Simulation summary

Crystal	Symmetry	Case	Theory	Remark	Result	expt.
Hf2FeIr2CuGa2	P-4m2	-	r²SCAN	-	V_zz(Cu) -0.16 ×10²¹ V/m²; (V_xx − V_yy)/V_zz at the Cu site 0.00; magnitude of C_Q(Cu) 0.836 MHz; highest Cu NQR frequency 0.418 MHz; V_zz(Ga) -1.19 ×10²¹ V/m²; (V_xx − V_yy)/V_zz at the Ga site 0.63	-
GaMnFe2	F-43m, cubic	-	r²SCAN	-	Fe 3d orbital occupancy per atom 6.8; DOS-weighted average of E − E_F over occupied Fe 3d states -2.28 eV; Mn 3d orbital occupancy per atom 5.8; DOS-weighted average of E − E_F over occupied Mn 3d states -2.48 eV; Ga 4s orbital occupancy per atom 1.3; DOS-weighted average of E − E_F over occupied Ga 4s states -7.64 eV	-
WBa3O6	P-1, triclinic	-	HSE	-	electronic dielectric constant 3.85; index of refraction (n) 1.96; birefringence magnitude 0.060; below-bandgap Fresnel reflectance 0.105; electronic polarizability 20.2 Å³ per formula unit	-
Nb2TiS6	C2/m, monoclinic	-	r2SCAN+rVV10	metallic, and in good metals electrons carry most of the heat	ratio of bulk to shear moduli (K/G) 1.40; longitudinal elastic wave velocity (v_l) 4.74 km/s; S-wave velocity V_S 2.86 km/s; mean sound speed 3.17 km/s; T_D 351 K; minimal lattice thermal conductivity (k_min) 0.81 W/mK	-
Fe2Nd2O3Se2	I4/mmm, tetragonal	-	r²SCAN	-	mean atomic volume 16.8 Å3/atom	-
Zn3BeTe3S	Cm, monoclinic	-	r²SCAN	-	calculated E_gap 2.06 eV	-
Li2SO4·H2O	P21, monoclinic	-	r2SCANh	-	static ε_r 5.2	static permittivity = 6.5 (298 K, component 33)
P63/mmc Cr2AlC(0001) on C2/c ZnSiO3(100)	-	-	r2SCAN+rVV10	this method failed a lab check: work of separation	separation work 1.99 J/m²	-
CdLi2GeBr6	R3, rhombohedral	-	r2SCAN+rVV10	-	Bader partial charge averaged over Li sites 0.91 e; Bader partial charge averaged over Cd sites 1.09 e; Bader partial charge averaged over Ge sites 1.03 e; Bader partial charge averaged over Br sites -0.66 e	-
Au2Pd6Ca	P42/mnm, tetragonal	-	r²SCAN	-	Bader partial charge averaged over Ca sites 1.34 e; Bader partial charge averaged over Pd sites -0.10 e; Bader partial charge averaged over Au sites -0.36 e	-
Ti2GaAl2	P4/m	-	r²SCAN	-	unscreened free-electron (Drude) plasma energy 3.19 eV; minimum unscreened plasma energy over polarizations 2.84 eV; energy of the lowest plasmon mode 16.57 eV; solar-weighted absorptance of an optically thick sample 44 %; daylight transmittance of a 10 nm film 25 %; width of the hyperbolic frequency range 0.00 eV	-
Ti2HfC	Cmmm, orthorhombic	-	GGA-PBEsol	-	lowest ω_opt(Γ) (< 0 if imaginary) 145.5 cm-1; electron-phonon coupling parameter 0.378; electron MFP at 300 K 4.369 nm	-
In2Ag2GeS6	Cc, monoclinic	-	HSE	-	calculated min. direct gap 2.02 eV; bandgap calculated with spin–orbit coupling (SOC) 2.02 eV	optical gap = 2.0 eV (single crystal, 200 K), band gap = 1.96 eV (monoclinic)
U2Rb3O5F2	Cmcm, orthorhombic	-	r2SCAN+U shifted to the HSE06 gap	-	calculated energy difference ΔE (absorption onset minus band gap) 0.27 eV; direct-transition absorption onset at α = 10 × 10⁴ cm⁻¹ 2.86 eV; optical absorption coefficient for vertical transitions at a wavelength of 589 nm 0.00 per μm; ideal solar cell efficiency for a 0.5 μm thick absorber with direct absorption only 6.9 %	-
YInBi2	P4/mmm	-	r2SCAN+rVV10	-	N(E_F) including spin-orbit coupling 0.51 per eV per atom	-
Y6Sr13F43	R3, rhombohedral	-	r²SCAN	-	VB effective density of states at 300 K 3.8e+20 cm⁻³	-
Pd2AuCd	P4/mmm	-	r²SCAN	-	B_0 147 GPa	-
BaNiNp2S4	Cmcm	-	r²SCAN	-	spontaneous magnetization 0.50 T; Fermi-level spin polarization 100 %	-
Co3La	Pmmn, orthorhombic	-	r²SCAN	-	average Bader volume of La 23.8 Å³; average Bader volume of Co 16.1 Å³	-
AlNb2Sc2C3	P63/mmc, hexagonal	spin-orbit: if heavy	r²SCAN	-	electrical resistivity of a square nanowire 8 nm wide at 300 K (r2SCAN, with any SOC correction) 49.4 uOhm cm	-
AgCu2MnSe4	I-42m	-	HSE	-	calculated band gap in one spin channel 3.25 eV	-
Ga2Ni6N	P4/mmm, tetragonal	-	r²SCAN	-	lightness in the CIE L*a*b* color space 75; a* value 0.00; b* (CIELAB color) 5; colour coordinate C* (CIELAB) 5	-
Zn3CoNb2	P63/mmc, hexagonal	-	r²SCAN	-	plasma frequency 2.91 eV; v_F,rms 2.70 ×10⁵ m/s; product of electrical resistivity ρ and carrier mean free path λ 17.3 ×10⁻¹⁶ Ω m²; lowest plasma frequency ω_p 2.86 eV; maximum plasma energy ħω_p 3.01 eV; product of bulk resistivity and mean free path (ρ_0λ) along the optimal axis 17.1 ×10⁻¹⁶ Ω m²	-
Li2CdGeO4	Pmn21	-	r²SCAN	-	E(VB) − E(VB−1) 0.00 eV	-
Sc3LaS4	Pm-3m, cubic	-1.5% biaxial strain parallel to (001)	GGA-PBEsol	-	average DOS within approximately ±0.2 eV of the Fermi level 0.530 states/eV per atom; strain energy 7.573 meV atom⁻¹; mean biaxial stress (tension positive) -4.347 GPa	-
Cs2CuCl7	I4/mmm	-	r2SCAN+rVV10	-	electron DOS mass m_de 2.2 m0; conduction band effective density of states N_c at 300 K 8.4e+19 cm⁻³; spacing of the two lowest CBs 1.73 eV; hole eff. mass 2.3 m0; m*_DOS,h 11 m0; VB effective density of states at 300 K 9.4e+20 cm⁻³	-
stannite SnZnAg2S4	-	mobile electrons	HSE06+SOC	-	maximum power factor per unit relaxation time (PF/τ) at 300 K 1.7 ×10¹⁰ W/(m K² s); maximum power factor per unit relaxation time (PF/τ) at 600 K 4.6 ×10¹⁰ W/(m K² s); maximum power factor per unit relaxation time (PF/τ) at 900 K 8.3 ×10¹⁰ W/(m K² s)	-
IrInLaO6	P-31c, trigonal	(10-10) slab, In (out of InIrO2) termination above 2 O, IrO2 (out of InIrO2), 2 O, 2 La, 2 O and InIrO2, from the bulk band edges	HSE	-	surface electron affinity χ 4.40 eV	-
Cr2YBaO8	C2, monoclinic	-	r2SCAN+U	-	B_0 54 GPa	-
TaZn2Ga4	I4/mmm	Tl substituting for Ga, 1 in 16	GGA-PBEsol	-	average DOS within approximately ±0.4 eV of the Fermi level 0.367 states/eV per atom	-
amorphous In52Sn48 oxide	-	-	r2SCAN+rVV10	a learned potential made the glass	density d 6.74 g/cm3	-
Fm-3m MgSe(100) on F-43m GaN(100), fit 2	-	-	r2SCAN+rVV10 with HSE06 band edges	-	valence band lineup (MgSe measured from GaN) 0.811 eV; conduction band lineup (MgSe measured from GaN) 0.344 eV	-